DFT results

Task: estimate the r²SCAN result for kesterite Cu2ZnGeS4 (I-4) (at 600 K).
Answer: percentage ratio of third-order to harmonic forces under classical thermal sampling 29, 100 × τ_4ph⁻¹/τ_total⁻¹ for heat-carrying modes 22 and coherence contribution to lattice thermal conductivity in percent 6